First-principles data

zinc-blende gallium(III) nitride | r2SCAN meta-GGA | ΔE (rock salt − this phase) 468 meV/atom